Computed values

## cubic CeYRh₄ in F-43m, compare: mixture
PBEsol results
volume in PBEsol: 17.28 Å³ per atom
formation energy in PBEsol: -0.679 eV per atom